First-principles data

* HfZrVS₆ (R3): PBEsol+DMFT Sommerfeld constant 50.256 mJ/(mol K²)
* CoPd (P-3m1), (10-10) slab, 4.6 Å thin film: PBEsol+DMFT Sommerfeld constant 65.02 mJ/(mol K²)